DFT results

- Ni₅MnP [P4/mmm]: DFT-PBEsol cell volume (Z = 1) 77.85 Å³
- TaLuN₂O [Pmc2₁]: MACE-MPA-0 (machine-learned potential) cell volume (10 atoms) 128.3 Å³